[r2SCAN meta-GGA] CaGa2P2O7 (R32): lowest q = 0 optical phonon frequency ν_opt (minus sign if imaginary) = 54.41 cm⁻¹, ε∞ (isotropic average) = 3.010, direction-averaged n(0) = 1.735, refractive index difference ne − no = -0.072
[HSE03] YGe3 (Cmcm, No. 63): lowest q = 0 optical phonon frequency ν_opt (minus sign if imaginary) = 59.69 cm⁻¹
[PET-OMat-S (machine-learned potential)] Zr2Ta3Sc (P-62m, No. 189): lowest q = 0 optical phonon frequency ν_opt (minus sign if imaginary) = 42.33 cm⁻¹
[PET-OMAD-S (machine-learned potential)] hcp K (P63/mmc, No. 194): lowest q = 0 optical phonon frequency ν_opt (minus sign if imaginary) = 30.65 cm⁻¹
[PBEsol+D3] OF2 (I41/amd, No. 141): lowest q = 0 optical phonon frequency ν_opt (minus sign if imaginary) = -35.17 cm⁻¹
[DFT (PBEsol)] WBaF6 (Fm-3m, No. 225), -2% uniaxial strain along [001]: lowest q = 0 optical phonon frequency ν_opt (minus sign if imaginary) = -33.55 cm⁻¹
[r2SCAN meta-GGA] Sr2N2Cl (C2/c, No. 15), -3% biaxial strain in the (001) plane: lowest q = 0 optical phonon frequency ν_opt (minus sign if imaginary) = 91.75 cm⁻¹
[DFT (PBEsol)] Ni6PdFe (P4/mmm, No. 123): lowest q = 0 optical phonon frequency ν_opt (minus sign if imaginary) = 139.5 cm⁻¹
[r2SCAN meta-GGA] Ag2HgBr2I2 (P1), +1.5% biaxial strain in the (010) plane, other dimensions held: lowest q = 0 optical phonon frequency ν_opt (minus sign if imaginary) = 22.61 cm⁻¹, ε∞ (isotropic average) = 4.466, direction-averaged n(0) = 2.113
[DFT (PBEsol)] CoZr2Ge (P21/m, No. 11): lowest q = 0 optical phonon frequency ν_opt (minus sign if imaginary) = 94.66 cm⁻¹
[BEEF-vdW] TiSeTe (P-3m1, No. 164): lowest q = 0 optical phonon frequency ν_opt (minus sign if imaginary) = 17.81 cm⁻¹
[r2SCAN meta-GGA] MgBe2Zn2Se5 (R3m): lowest q = 0 optical phonon frequency ν_opt (minus sign if imaginary) = 36.59 cm⁻¹, lattice thermal conductivity at 300 K, averaged over x, y and z = 12.42 W/m-K, lattice contribution to the thermal conductivity normal to the c axis at 300 K = 15.07 W/m-K, κl,avg (300 K, no isotope scattering) = 13.21 W/m-K